Computed values

formula & space group & case & theory & result \\
\hline
ordered LiTa₀.₅Nb₀.₅O₃ & R3 & Ti_Ta & r2SCAN with HSE06 band edges & (3+/2+) defect level above the top of the valence band 1.02 eV; (3+/2+) defect level below the bottom of the conduction band 4.08 eV \\
Bi₃IrO₇ & P1̄ & - & DFT-r2SCAN & single-crystal elastic constant C11 173 GPa; single-crystal elastic constant C12 43.3 GPa; single-crystal elastic constant C13 64.2 GPa; single-crystal elastic constant C22 134 GPa; single-crystal elastic constant C23 56.9 GPa; single-crystal elastic constant C33 228 GPa \\
TiVMo₂ & F4̄3m & - & DFT-r2SCAN & mean atoms-in-molecules (AIM) basin volume for Ti 10.5 Å3; mean atoms-in-molecules (AIM) basin volume for V 12.4 Å3; mean atoms-in-molecules (AIM) basin volume for Mo 19.2 Å3 \\
LiNbS₂ & P6̄m2 & - & MVS & electron band mass 0.49 m0 \\
RbPt2Se3 & R-3m & - & HSE06 + SOC & intrinsic Seebeck coefficient at 900 K with DOS scattering -842 uV/K \\
MgGeAs₂O₈ & C2/m & cell parameters taken from MgGeP₂O₈ & DFT-HSE06 & calculated lowest direct band-gap energy E_dir 4.421 eV \\
DyRu₂SiC & Cmcm & - & DFT-r2SCAN & lightness in the CIE L*a*b* color space 75; CIELAB a* (+ red, − green) -2; CIELAB b* 3; chroma (C*ab) 3 \\
AgInS2 & Pna21 & electrons & r2SCAN + SOC & thermopower at 300 K for a doping level of 1e+18 cm⁻³ -247 uV/K; thermopower at 300 K for a doping level of 1e+19 cm⁻³ -91 uV/K; thermopower at 300 K for a doping level of 1e+20 cm⁻³ -26 uV/K \\